At the r2SCAN+rVV10 level, V2CdCl6 (vanadium cadmium chloride) (C2/m) (remark: not the ground state) shows a volume of the conventional unit cell (Z = 2) of 407.8 Å³.
According to r2SCAN+rVV10, Ni2Mo3O8 (nickel molybdenum oxide) (P6_3mc) has a volume of the conventional unit cell (Z = 2) of 278.7 Å³.